First-principles data

Calculations on chromium(III) phosphide in P6₃/mmc, hexagonal with DFT-r2SCAN (remark: other calculations of this phase find no net moment) yield a magnetic moment per formula unit of 2.89 μB.
With DFT-HSE06, we obtain for tellurium(IV) oxide in Ima2, orthorhombic a net moment of 0.00 μB/formula unit.
Calculations on Hf₂ZrVO₈ in Cmmm, orthorhombic with WC (remark: another spin order may be lower) yield a net magnetisation of 1.00 μB per formula unit.
With r²SCAN+rVV10, we obtain for CsCrP₂O₂Se₄S in C2, monoclinic a magnetic moment of 0.00 μB per formula unit.
With r²SCAN+rVV10, we obtain for Sc2CHF in R-3m a magnetic moment of 0.00 μB/formula unit.
With DFT-r2SCAN, we obtain for Lu₂Co₂Zn in Cmmm, orthorhombic a total magnetic moment per formula unit of 0.00 μB.
Calculations on SrMo₂O₄ in P1̄, triclinic with DFT-HSE06 yield a magnetic moment of 0.00 μB/formula unit.
With DFT-r2SCAN, we obtain for CaNbN₂ in R3̄m, rhombohedral a magnetic moment of 0.00 μB per formula unit.
Calculations on Fr₂RuCl₆ in Fm3̄m, cubic with r²SCAN+rVV10 yield a magnetic moment of 2.00 μB per formula unit.
Calculations on FeGa(BO₃)₂ in R3̄, rhombohedral with r²SCAN+U yield a total spin moment of 0.00 μB/formula unit.
With DFT-r2SCAN, we obtain for calcium imide in R3m, rhombohedral a total magnetic moment of 0.00 μB/formula unit.
With r²SCAN+U, we obtain for RbCoO₂ in C2/c, monoclinic a magnetic moment of 0.00 μB/formula unit.
Calculations on TmZn₃ in Pnma, orthorhombic with DFT-r2SCAN (remark: 4f moments left out) yield a magnetic moment per formula unit of 0.00 μB.
With DFT-r2SCAN, we obtain for CoGa₄ in R3̄m, rhombohedral a net magnetic moment of 0.00 μB per formula unit.
With DFT-PBEsol, we obtain for Fe2Ga3 in P-3m1 (remark: other calculations of this phase find no net moment) a net magnetic moment of 3.79 μB/formula unit.
Calculations on SbAsO₃ in P2₁, monoclinic with rev-vdW-DF2 yield a total spin moment of 0.00 μB/formula unit.
Calculations on CsSi₃As₃ in Pbam, orthorhombic with DFT-r2SCAN yield a total magnetic moment of 0.00 μB per formula unit.
With r²SCAN+rVV10, we obtain for RuWO₆ in P4/m, tetragonal a net magnetic moment of 0.00 μB per formula unit.
With r²SCAN+U, we obtain for Gd₇Cu₁₆TaO₃₂ in C2, monoclinic (remark: the magnetic order is undecided) a total spin moment per formula unit of 59.00 μB.
Calculations on Ti₂GeC MAX phase in P6₃/mmc, hexagonal with DFT-r2SCAN yield a net moment per formula unit of 0.00 μB.
With DFT-PBEsol, we obtain for L12 PtNi₃ a total spin moment of 2.49 μB per formula unit.
Calculations on cesium monosilicide in I4̄, tetragonal with r²SCAN+rVV10 yield a net moment of 0.00 μB/formula unit.
Calculations on La₂MoO₆ in I4₁/acd, tetragonal with DFT-r2SCAN yield a net magnetic moment of 0.00 μB/formula unit.
With DFT-HSE06, we obtain for Cr₂FeGaN in P4/mmm, tetragonal (remark: other calculations of this phase find no net moment) a net magnetic moment of 10.00 μB per formula unit.